Crystal, Symmetry, Case, Theory, Result
AgCuSiTe₃(001) surface, "P2₁/m, no. 11", -, the study of adsorption in HSE06+D4 (starting from r2SCAN+rVV10's structures), HSE06+D4 adsorption energy of hydrogen -0.09 eV; energy of adsorption of CO from the D4-corrected HSE06 hybrid functional -0.14 eV; HSE06+D4 adsorption energy difference ΔE_H* − ΔE_CO* 0.05 eV
Cu₂ZnGeSe₂S₂(010) surface, "Pmn2₁, no. 31", -, the study of adsorption in HSE06+D4 (starting from r2SCAN's structures), HSE06+D4 adsorption energy of hydrogen 1.11 eV
KPdVO₄(001) surface, "C2/m, no. 12", slab: large, the study of adsorption in HSE06+D4 (starting from r2SCAN+rVV10's structures), HSE06+D4 adsorption energy of hydrogen 0.08 eV
TaGe2, P6222, (11-21) surface, the study of adsorption in HSE06+D4 (starting from r2SCAN's structures), HSE06+D4 adsorption energy of hydrogen -0.41 eV